a largely disordered HfLa gate electrode on a-ZrO2, with 2 interfacial O atoms per nm² was studied in r2SCAN meta-GGA (remark: a learned potential made the glass), where its electrode work function (WF) after interface cleavage equals 2.792 eV and its unrelaxed W_ad equals 3.807 J/m².

Within r2SCAN meta-GGA, MgCN2 (Pnma, no. 62) (remark: without LO-TO splitting) is found to have a highest Γ-point phonon frequency of 2170 cm⁻¹.

Within r2SCAN meta-GGA, MgAgP (F-43m) is found to have a maximum polar LO phonon wavenumber of 328 cm⁻¹.

YCo3Ga2 (P6/mmm, no. 191) was studied in r2SCAN meta-GGA, where its Y root mean square displacement (1D RMSD) at 298 K equals 0.086 angstrom, its Co root mean square displacement (1D RMSD) at 298 K equals 0.078 angstrom and its Ga root mean square displacement (1D RMSD) at 298 K equals 0.080 angstrom.

The (111) surface of ZrSb (P2_13, no. 198) (top layer half a plane of Sb, then 3 Zr) was studied in r2SCAN meta-GGA, where its electron work function equals 3.80 eV.

Within r2SCAN meta-GGA, Sc6MoO12 (R-3, no. 148) (absolute temperature 300 K) is found to have a lattice thermal conductivity along the a axis of 4.4 W m-1 K-1, a κ_L along b of 4.4 W m-1 K-1 and a c-axis lattice thermal conductivity of 6.3 W m-1 K-1.

Within DFT (PBEsol), Pd3PtTe6 (R3m, no. 160) is found to have a calculated band gap E_g of 0.00 eV.

Within r2SCAN+rVV10, C14S4F8 (P2_1/c, no. 14) is found to have a calculated minimum direct energy gap of 2.74 eV.

TlGaTe2 (I4/mcm) was studied in r2SCAN meta-GGA, where its longitudinal wave velocity v_l equals 2.53 km/s, its v_T equals 1.44 km/s and its Θ_D equals 149 K. As measured, it has a Debye temperature of 155 K (TlSe type).

Ta2V2CN (P-3m1, no. 164) was studied in PET-MAD-S 1.6 (machine-learned potential), where its bulk modulus B_0 equals 217 GPa.

Within r2SCAN+rVV10, Y5SnS5 (C2/m, no. 12) is found to have an interband contribution to ε_2 at 0.5 eV of 6.4, an interband contribution to ε_2 at 0.75 eV of 3.5, an interband contribution to ε_2 at 1 eV of 2.4, an interband contribution to ε_2 at 1.25 eV of 3.0, an interband contribution to ε_2 at 1.5 eV of 4.6 and an interband contribution to ε_2 at 2 eV of 6.3.

Within r2SCAN with HSE06 band edges, an In substitutional on Zn in β-Zn2P2O7 (C2/m, no. 12) is found to have a (+/-) transition level above the valence band of 4.66 eV and a (+/-) transition level below the conduction band of 1.27 eV.